Computed values

When amorphous germanium-tellurium-selenium (34 at.% Ge, 45 at.% Te and 21 at.% Se) is calculated with r²SCAN+rVV10 (remark: a learned potential made the glass), the vibrational entropy (300 K) is 5.41 k_B per atom and the zero-point energy is 22.5 meV atom⁻¹.
When amorphous cobalt-tantalum-boron (59 at.% Co, 11 at.% Ta and 30 at.% B) is calculated with r2SCAN (remark: a learned potential made the glass), the vibrational entropy (300 K) is 2.84 k_B per atom and the zero-point energy is 54.3 meV atom⁻¹.
When amorphous Al-Ta-Hf-O (cation ratio Al:Ta:Hf = 66:21:13) is calculated with r²SCAN+rVV10 (remark: a learned potential made the glass), the vibrational entropy (300 K) is 1.88 k_B per atom and the zero-point energy is 83.0 meV atom⁻¹.
We ran r²SCAN+rVV10 on amorphous Si26.8Al6.1Zr5.4O38.3N23.5 (remark: a learned potential made the glass) and found that its vibrational entropy (300 K) is 1.58 k_B per atom and its zero-point energy is 99.9 meV atom⁻¹.
We ran r2SCAN on amorphous cobalt-iron-silicon-boron (35 at.% Co, 27 at.% Fe, 14 at.% Si and 24 at.% B) (remark: a learned potential made the glass) and found that its vibrational entropy (300 K) is 2.73 k_B per atom and its zero-point energy is 55.3 meV atom⁻¹.
We ran r²SCAN+rVV10 on amorphous Al22.4Y19O51.6N7 (remark: a learned potential made the glass) and found that its vibrational entropy (300 K) is 2.07 k_B per atom and its zero-point energy is 76.6 meV atom⁻¹.
We ran r²SCAN+rVV10 on amorphous boron-carbon-nitrogen (35 at.% B, 56 at.% C and 9 at.% N, 2.720 g/cm3) (remark: a learned potential made the glass) and found that its vibrational entropy (300 K) is 0.678 k_B per atom and its zero-point energy is 148 meV atom⁻¹.
We ran r²SCAN+rVV10 on amorphous (In0.61Al0.39)2O3 (remark: a learned potential made the glass) and found that its vibrational entropy (300 K) is 2.29 k_B per atom and its zero-point energy is 72.0 meV atom⁻¹.
When amorphous Si0.321C0.679:H (16 at.% H, 2.452 g/cm3) is calculated with r²SCAN+rVV10 (remark: a learned potential made the glass), the vibrational entropy (300 K) is 1.004 k_B per atom and the zero-point energy is 150 meV atom⁻¹.
When amorphous Sb6TeSe3 is calculated with r²SCAN+rVV10 (remark: a learned potential made the glass), the vibrational entropy (300 K) is 5.68 k_B per atom and the zero-point energy is 19.4 meV atom⁻¹.
We ran r²SCAN+rVV10 on amorphous Si-P-B-O (cation ratio Si:P:B = 73:16:11) (remark: a learned potential made the glass) and found that its vibrational entropy (300 K) is 1.71 k_B per atom and its zero-point energy is 108 meV atom⁻¹.
When amorphous Hf48Al25La16Ti11 oxide is calculated with r²SCAN+rVV10 (remark: a learned potential made the glass), the vibrational entropy (300 K) is 2.32 k_B per atom and the zero-point energy is 71.1 meV atom⁻¹.